Simulation summary

Crystal & Space group & Method & Cell volume per atom [Å3/atom] \\
\hline
Co$_2$RhSb$_3$ & P6$_3$/mmc & DFT (PBEsol) & 17.1 \\
CaIn2O4 & Pnma & HSE06 hybrid DFT & 12.6 \\
Ca$_3$O$_4$Ta & P2/c & SevenNet-l3i5 (machine-learned potential) & 13.0 \\
C$_{11}$H$_{16}$BrClNOPt & P$\bar{1}$ & r2SCAN+rVV10 & 10.1 \\